DFT results

According to DFT-r2SCAN, monoclinic Sr<sub>2</sub>MnMgO<sub>2</sub>Se<sub>2</sub> (space group Cm, monoclinic) has a mean distance from the Mg site to its first shell of neighbours of 1.892 Å.